DFT results

Q: What does r2SCAN meta-GGA give for Ba3Rh7Si2 (R-3m)?
A: The interband ε2 (3 eV) is 12 and the interband ε2 (5 eV) is 6.5.

Task: estimate the r2SCAN meta-GGA result for AuV3 (Cmmm).
Answer: interband ε2 (3 eV) 22 and interband ε2 (5 eV) 7.4